crystal & space group & case & functional & remark & result \\
\hline
monoclinic GaAlO$_{3}$ & C2/m, monoclinic & substitutional magnesium impurity at the gallium site & DD-RSH-CAM & further charges may be stable & PL FWHM (300 K, electron capture, initial charge 0) 0.84 eV \\
YScO$_{3}$ & P6$_{3}$cm, hexagonal & scandium antisite on the yttrium site, site 4b at 1/3 2/3 0.04 & r2SCAN with HSE06 band edges & - & PL FWHM (300 K, electron capture, initial charge +1) 0.59 eV \\
CsTbZnSe$_{3}$ & Cmcm, orthorhombic & substitutional iron impurity at the zinc site & r2SCAN+rVV10 with HSE06 band edges & - & PL band width W(300 K) for hole capture by the -1 state 0.34 eV \\
Ba2GeO4 & P21/c & interstitial O & r2SCAN with HSE06 band edges & - & PL FWHM (300 K, electron capture, initial charge -1) 0.86 eV \\
CsNaTiO3 & Cmcm & Ba on Cs's site & r2SCAN with HSE06 band edges & further charges may be stable & PL band width W(300 K) for hole capture by the 0 state 0.65 eV \\
Zr(PO$_{4}$)F & C2/c, monoclinic & fluorine monovacancy & r2SCAN with HSE06 band edges & further charges may be stable & PL band width W(300 K) for hole capture by the 0 state 0.87 eV \\
K$_{5}$Y$_{2}$Si$_{4}$O$_{13}$F & P2$_{1}$/m, monoclinic & substitutional sulfur impurity at the fluorine site & r2SCAN with HSE06 band edges & - & PL FWHM (300 K, electron capture, initial charge 0) 0.61 eV \\
Zn5Te4S & Imm2 & Te vacancy, site 4d at 0 0.3 0.29 & r2SCAN+rVV10 with HSE06 band edges & - & PL band width W(300 K) for hole capture by the -2 state 0.30 eV \\